Crystal & Space group & Method & Computed least direct gap [eV] & Computed band gap with spin-orbit coupling [eV] \\
\hline
tetragonal Yb$_{4}$As$_{2}$O & I4/mmm & DFT-HSE06 & 0.57 & 0.00 \\